Q: What does PBE give for Nd4Fe3B6 (R-3m, #166)?
A: The volume of the unit cell (hexagonal axes) is 571.7 Å³ and the number of formula units Z is 3.

Task: estimate the r²SCAN result for LiCa2Cd2Tl (Cmcm, #63).
Answer: volume of the unit cell 602.4 Å³ and number of formula units Z 4

Q: What does r2SCAN+rVV10 give for K2HfCd3As4 (C222, #21)?
A: The volume of the unit cell is 542.0 Å³ and the number of atoms in the cell is 20.

Q: What does r2SCAN+rVV10 give for AgCu7 (P4/mmm, #123)?
A: The volume of the unit cell (Z = 1) is 96.33 Å³.